DFT results

Within r²SCAN+rVV10, rhombohedral TlAgB₂Cl₈ (R3̄) is found to have a mean Bader basin volume (Tl) of 29.2 Å³, a mean Bader basin volume (Ag) of 19.6 Å³, a mean Bader basin volume (B) of 2.5 Å³ and a mean Bader basin volume (Cl) of 26.9 Å³.

Within r2SCAN meta-GGA, hexagonal Sc₄AlGeN₂ (P6̄m2) is found to have a mean Bader basin volume (Sc) of 10.5 Å³, a mean Bader basin volume (Al) of 28.6 Å³, a mean Bader basin volume (Ge) of 26.0 Å³ and a mean Bader basin volume (N) of 14.5 Å³.

Within r²SCAN+U+rVV10, cubic Rb₄LiMn₃Br₁₂ (Im3̄m) is found to have a mean Bader basin volume (Rb) of 29.0 Å³, a mean Bader basin volume (Li) of 3.9 Å³, a mean Bader basin volume (Mn) of 11.4 Å³ and a mean Bader basin volume (Br) of 36.4 Å³.

Within r2SCAN meta-GGA, Fe12NiGe3 (Pm-3m) is found to have a mean Bader basin volume (Fe) of 11.3 Å³, a mean Bader basin volume (Ni) of 11.9 Å³ and a mean Bader basin volume (Ge) of 14.6 Å³.

SrCa2Au4 (Immm) was studied in r2SCAN meta-GGA, where its mean Bader basin volume (Sr) equals 19.4 Å³, its mean Bader basin volume (Ca) equals 14.4 Å³ and its mean Bader basin volume (Au) equals 32.6 Å³.

Within r2SCAN meta-GGA, tetragonal YRh₄Zn₈ (I4/mmm) is found to have a mean Bader basin volume (Y) of 15.3 Å³, a mean Bader basin volume (Rh) of 18.4 Å³ and a mean Bader basin volume (Zn) of 13.7 Å³.

rhombohedral La₂Ir₇ (R3̄m) was studied in r2SCAN meta-GGA, where its mean Bader basin volume (La) equals 19.0 Å³ and its mean Bader basin volume (Ir) equals 18.1 Å³.

rhombohedral CaScAu₄Ga₂ (R3̄m) was studied in r2SCAN meta-GGA, where its mean Bader basin volume (Ca) equals 13.0 Å³, its mean Bader basin volume (Sc) equals 10.2 Å³, its mean Bader basin volume (Au) equals 24.6 Å³ and its mean Bader basin volume (Ga) equals 15.9 Å³.

tetragonal LaPt₂GaSi (P4/nmm) was studied in r2SCAN meta-GGA, where its mean Bader basin volume (La) equals 20.7 Å³, its mean Bader basin volume (Pt) equals 23.8 Å³, its mean Bader basin volume (Ga) equals 14.1 Å³ and its mean Bader basin volume (Si) equals 12.3 Å³.

tetragonal MgRhGa (I4mm) was studied in r2SCAN meta-GGA, where its mean Bader basin volume (Mg) equals 5.6 Å³, its mean Bader basin volume (Rh) equals 23.0 Å³ and its mean Bader basin volume (Ga) equals 17.3 Å³.

Within r²SCAN+U, rhombohedral CsCo₂PuBr₈ (R3̄) is found to have a mean Bader basin volume (Cs) of 42.3 Å³, a mean Bader basin volume (Co) of 14.2 Å³, a mean Bader basin volume (Pu) of 21.7 Å³ and a mean Bader basin volume (Br) of 39.9 Å³.

triclinic RaAl₂(CO₃)₂(OH)₄·3H₂O (P1̄) was studied in r²SCAN+rVV10, where its mean Bader basin volume (Ra) equals 27.2 Å³, its mean Bader basin volume (Al) equals 3.2 Å³, its mean Bader basin volume (H) equals 1.8 Å³, its mean Bader basin volume (C) equals 3.0 Å³ and its mean Bader basin volume (O) equals 14.9 Å³.

Within r2SCAN meta-GGA, orthorhombic BaNi₂In₅ (Immm) is found to have a mean Bader basin volume (Ba) of 28.0 Å³, a mean Bader basin volume (Ni) of 17.6 Å³ and a mean Bader basin volume (In) of 24.0 Å³.

monoclinic FrVP₂S₇ (C2) was studied in r²SCAN+rVV10, where its mean Bader basin volume (Fr) equals 41.2 Å³, its mean Bader basin volume (V) equals 10.0 Å³, its mean Bader basin volume (P) equals 10.2 Å³ and its mean Bader basin volume (S) equals 29.4 Å³.

FeAsO4 (P6422) was studied in r²SCAN+U, where its mean Bader basin volume (Fe) equals 10.0 Å³, its mean Bader basin volume (As) equals 7.9 Å³ and its mean Bader basin volume (O) equals 20.1 Å³.

orthorhombic HgCoPu₂O₈ (Cmmm) was studied in r²SCAN+U, where its mean Bader basin volume (Hg) equals 18.0 Å³, its mean Bader basin volume (Co) equals 9.7 Å³, its mean Bader basin volume (Pu) equals 14.5 Å³ and its mean Bader basin volume (O) equals 13.1 Å³.

tetragonal MgHfNi₂ (P4/mmm) was studied in r2SCAN meta-GGA, where its mean Bader basin volume (Mg) equals 6.0 Å³, its mean Bader basin volume (Hf) equals 13.6 Å³ and its mean Bader basin volume (Ni) equals 20.6 Å³.

Within r2SCAN meta-GGA, orthorhombic Li₄SbS₄ (Cmcm) is found to have a mean Bader basin volume (Li) of 3.7 Å³, a mean Bader basin volume (Sb) of 22.3 Å³ and a mean Bader basin volume (S) of 36.3 Å³.

Within r2SCAN meta-GGA, tetragonal Ce₃Ru₄Ge₁₃ (P4₂mc) is found to have a mean Bader basin volume (Ce) of 19.3 Å³, a mean Bader basin volume (Ru) of 17.9 Å³ and a mean Bader basin volume (Ge) of 18.5 Å³.

Within r²SCAN+rVV10, triclinic C₂₄H₂₈B₂N₁₆O₂Sr (P1̄) is found to have a mean Bader basin volume (Sr) of 18.4 Å³, a mean Bader basin volume (B) of 1.4 Å³, a mean Bader basin volume (C) of 10.3 Å³, a mean Bader basin volume (O) of 21.1 Å³, a mean Bader basin volume (N) of 14.4 Å³ and a mean Bader basin volume (H) of 5.8 Å³.

Within r2SCAN meta-GGA, Ba2MgPt4Sb3 (P-4m2) is found to have a mean Bader basin volume (Ba) of 25.3 Å³, a mean Bader basin volume (Mg) of 6.9 Å³, a mean Bader basin volume (Pt) of 27.7 Å³ and a mean Bader basin volume (Sb) of 23.2 Å³.

orthorhombic Ba₂SiO₄ (Pnma) was studied in r2SCAN meta-GGA, where its mean Bader basin volume (Ba) equals 26.6 Å³, its mean Bader basin volume (Si) equals 2.9 Å³ and its mean Bader basin volume (O) equals 18.5 Å³.

Within r2SCAN meta-GGA, orthorhombic Gd₂AuGe (Amm2) is found to have a mean Bader basin volume (Gd) of 19.1 Å³, a mean Bader basin volume (Au) of 30.6 Å³ and a mean Bader basin volume (Ge) of 28.7 Å³.

orthorhombic PbTm₂S₄ (Pnma) was studied in r2SCAN meta-GGA, where its mean Bader basin volume (Pb) equals 23.9 Å³, its mean Bader basin volume (Tm) equals 14.4 Å³ and its mean Bader basin volume (S) equals 28.5 Å³.

Within r²SCAN+rVV10, cubic TbBi (Fm3̄m) is found to have a mean Bader basin volume (Tb) of 19.3 Å³ and a mean Bader basin volume (Bi) of 43.0 Å³.

Within r²SCAN+rVV10, triclinic C₆H₈Cu₂Mo₃N₆O₁₀ (P1̄) is found to have a mean Bader basin volume (Cu) of 13.4 Å³, a mean Bader basin volume (Mo) of 9.5 Å³, a mean Bader basin volume (C) of 8.4 Å³, a mean Bader basin volume (O) of 15.6 Å³, a mean Bader basin volume (N) of 12.0 Å³ and a mean Bader basin volume (H) of 5.3 Å³.

K3Ag2SnCl9 (P-3m1) was studied in r²SCAN+rVV10, where its mean Bader basin volume (K) equals 24.2 Å³, its mean Bader basin volume (Ag) equals 17.5 Å³, its mean Bader basin volume (Sn) equals 13.1 Å³ and its mean Bader basin volume (Cl) equals 32.0 Å³.

Mg2Zr2Ag (I4/mmm) was studied in r2SCAN meta-GGA, where its mean Bader basin volume (Mg) equals 9.5 Å³, its mean Bader basin volume (Zr) equals 27.1 Å³ and its mean Bader basin volume (Ag) equals 31.7 Å³.

triclinic C₁₃H₁₇NOS (P1̄) was studied in r²SCAN+rVV10, where its mean Bader basin volume (C) equals 9.5 Å³, its mean Bader basin volume (H) equals 6.5 Å³, its mean Bader basin volume (O) equals 13.3 Å³, its mean Bader basin volume (N) equals 10.6 Å³ and its mean Bader basin volume (S) equals 31.5 Å³.

cubic ZrNi₄Cu (F4̄3m) was studied in r2SCAN meta-GGA, where its mean Bader basin volume (Zr) equals 12.6 Å³, its mean Bader basin volume (Ni) equals 12.1 Å³ and its mean Bader basin volume (Cu) equals 13.0 Å³.

Within r²SCAN+rVV10, monoclinic YbBr₃ (C2/m) is found to have a mean Bader basin volume (Yb) of 14.6 Å³ and a mean Bader basin volume (Br) of 38.5 Å³.

Within r2SCAN meta-GGA, K7Cu3O8 (P-1) is found to have a mean Bader basin volume (K) of 20.2 Å³, a mean Bader basin volume (Cu) of 13.2 Å³ and a mean Bader basin volume (O) of 16.5 Å³.